DFT results

moganite (silicon(IV) oxide) (C2/c), arsenic substituting for silicon, site 8f at 0.17 0.25 0.15 by r2SCAN with HSE06 band edges → emission FWHM at 300 K for hole capture in charge state 0 0.99 eV